[an optimally tuned hybrid with spin-orbit coupling] RbCuPdSe5 [P21/m]: calculated electronic band gap = 1.96 eV
[r2SCAN0] MgCdSe₂ [Cm, monoclinic]: calculated electronic band gap = 3.42 eV
[DFT-HSE06] Ba6Sb(BO3)3 [I4/mcm]: calculated electronic band gap = 0.00 eV
[DFT-HSE06] (112̄0)-oriented InGa₂AlP₄ surface [P3m1, trigonal], 9.8-Å-thick slab: calculated electronic band gap = 2.23 eV
[DFT-HSE06] NaFeTiS₃ [P2₁/m, monoclinic]: calculated electronic band gap = 0.94 eV
[r2SCAN+rVV10] BaTe₃ (barium tritelluride) [P4̄2₁m, tetragonal]: calculated electronic band gap = 1.10 eV
[DFT-HSE06] VSiGe [P3212]: calculated electronic band gap = 0.00 eV
[DFT-HSE06] K₃AlGe₂Ta₄O₁₇ [C2/m, monoclinic]: calculated electronic band gap = 3.94 eV
[DFT-HSE06] rock-salt silver monochloride, uniaxial [111] strain of +0.8% (remark: doubtful: the pseudopotential, basis or grid may have caused an error): calculated electronic band gap = 1.76 eV; vs measured: unstrained AgCl (Fm-3m): band gap 3.2 eV (298 K)
[DFT-r2SCAN] CrNi₆Sb [P4/mmm, tetragonal]: calculated electronic band gap = 0.00 eV
[WC] ZnHfO₃ [R3̄, rhombohedral]: calculated electronic band gap = 3.89 eV
[DFT-HSE06] BaMnSe₂ [P2₁/c, monoclinic]: calculated electronic band gap = 3.37 eV
[DFT-HSE06] MgGa₂GeO₆ [P2₁/c, monoclinic]: calculated electronic band gap = 4.10 eV
[DFT (LDA)] CaMg₂P₂O₈ [P3̄, trigonal]: calculated electronic band gap = 4.89 eV
[DFT-HSE06] Ni₃OF₅ [P2₁, monoclinic]: calculated electronic band gap = 2.78 eV
[DFT-HSE06] Co2AgAl [P-6m2], (11-20) surface, 5.3 Å film: calculated electronic band gap = 0.00 eV